DFT results

Task: estimate the HSE06 result for O₂SrZn (space group Pnma) (at 4 GPa).
Answer: lowest optical phonon frequency at Γ (imaginary shown as negative) 42.08 cm⁻¹

Task: estimate the GFN1-xTB (tight binding) result for Pb₅SnTe₆ (space group C2/m) (+2.25% biaxial strain in the (100) plane).
Answer: lowest optical phonon frequency at Γ (imaginary shown as negative) 22.94 cm⁻¹

Q: What does MACE-MPA-0 (machine-learned potential) give for YCu2Al3 (space group P6/mmm)?
A: The lowest optical phonon frequency at Γ (imaginary shown as negative) is 118.8 cm⁻¹.

Task: estimate the SevenNet-l3i5 (machine-learned potential) result for CoNi₄Pt₂ (space group R3m).
Answer: lowest optical phonon frequency at Γ (imaginary shown as negative) 42.37 cm⁻¹

Q: What does PBEsol give for GaHKP (space group P3m1)?
A: The lowest optical phonon frequency at Γ (imaginary shown as negative) is 109.1 cm⁻¹, the average high-frequency dielectric constant is 6.649 and the n∞ (orientational average) is 2.579.

Task: estimate the PET-OMAD-S (machine-learned potential) result for GaPt₂SiZn₄ (space group P6̄m2).
Answer: lowest optical phonon frequency at Γ (imaginary shown as negative) -32.35 cm⁻¹

Q: What does PBEsol give for Cl₂HK (space group I4/mcm)?
A: The lowest optical phonon frequency at Γ (imaginary shown as negative) is 57.63 cm⁻¹, the average high-frequency dielectric constant is 2.599, the n∞ (orientational average) is 1.612 and the refractive index difference ne − no is -0.141.

Q: What does MACE-MPA-0 (machine-learned potential) give for BeN₂Pb (space group I4̄2d)?
A: The lowest optical phonon frequency at Γ (imaginary shown as negative) is 100.2 cm⁻¹.

Q: What does r²SCAN+D3(BJ) give for ordered In₀.₅Ga₀.₅Se₀.₅Te₀.₅ (space group P3m1)?
A: The lowest optical phonon frequency at Γ (imaginary shown as negative) is 16.06 cm⁻¹.

Q: What does optB88-vdW give for CGeW₂ (space group P6₃/mmc)?
A: The lowest optical phonon frequency at Γ (imaginary shown as negative) is 52.92 cm⁻¹.

Q: What does PBEsol give for Pd₆TiY (space group Pmm2)?
A: The lowest optical phonon frequency at Γ (imaginary shown as negative) is 79.51 cm⁻¹.

Q: What does r2SCAN give for MoTa₅ (space group Cmmm)?
A: The lowest optical phonon frequency at Γ (imaginary shown as negative) is 92.19 cm⁻¹.